Simulation summary

At the r2SCAN level, Sn3Ge (P-4m2) shows a conventional cell volume of 128.2 Å³ and a number of formula units Z of 1.
At the PET-OMat-S (machine-learned potential) level, CrMn2Pt (P4/mmm) shows a conventional cell volume (4 atoms) of 54.36 Å³.
According to r2SCAN, α-PbO2-type SnO2 (Pbcn) has a conventional cell volume (Z = 4) of 142.6 Å³.
According to r2SCAN, Th2Li2CAs2 (R-3m) has a conventional cell volume (hexagonal axes) of 441.0 Å³ and a number of atoms in the cell of 21.